| compound | space group | case | method | remark | magnetic moment per atom [μB per atom] |
|---|---|---|---|---|---|
| CsSiPTe | C2/m | - | r2SCAN+rVV10 | - | 0.00 |
| Ba2NNa | P-3m1, #164 | - | r2SCAN+rVV10 | - | 0.00 |
| trirutile Cr2O6Te | - | - | DFT (PBE) | - | 0.00 |
| I6Pb2Sr | P-31m, #162 | - | r2SCAN+rVV10 | - | 0.00 |
| CaInSbTe3 | C2/m | - | rev-vdW-DF2 | - | 0.00 |
| lithium triniobate (LiNb3O8) | P31m, #157 | - | hybrid DFT (HSE06) | - | 0.00 |
| beta1-InMg3 | - | - | DFT (PBE) | - | 0.00 |
| Na(HF)2F·H2O | C2/m, #12 | - | r2SCAN+rVV10 | - | 0.00 |
| dicesium cadmium tetrabromide (Cs2CdBr4) | Pnma, #62 | - | r2SCAN+rVV10 | - | 0.00 |
| Cs2SbS2 | C2/m | - | r2SCAN+rVV10 | - | 0.00 |
| BiHf2O8Ta | P2, #3 | - | DFT (r2SCAN) | - | 0.00 |
| CCr2Fe | Pnma, #62 | - | DFT (PBE) | - | 0.00 |
| B4CoFe2Ni | Pm, #6 | superlattice with a 1 + 1 repeat | DFT (r2SCAN) | doubtful | 0.29 |
| HfNi4Si2 | P4_2/mnm, #136 | - | DFT (r2SCAN) | - | 0.00 |
| LiTi2V2O6 | C2 | - | DFT (r2SCAN) | - | 0.00 |
| CoFe2Ni | Pmmm, #47 | biaxially strained by +1% in the (001) plane | DFT-LDA | - | 1.18 |
| rhombohedral perovskite lanthanum aluminum oxide | - | - | DFT (PBE) | - | 0.00 |
| FeNiPdPt | Pmmm | - | DFT (r2SCAN) | - | 1.26 |
| ZrRuSb | F-43m | - | DFT (r2SCAN) | - | 0.00 |
| MgO4TiZn | Imma, #74 | - | DFT (r2SCAN) | - | 0.00 |
| CuPdPt | C2/m, #12 | - | DFT (r2SCAN) | - | 0.00 |
| Ba2O6TeTl | Fm-3m, #225 | - | DFT (PBEsol) | - | 0.00 |
| B5Mn3W2 | Amm2, #38 | - | DFT (r2SCAN) | the magnetic order is undecided | 0.00 |
| MgOs2W | Fm-3m, #225 | - | DFT (r2SCAN) | - | 0.00 |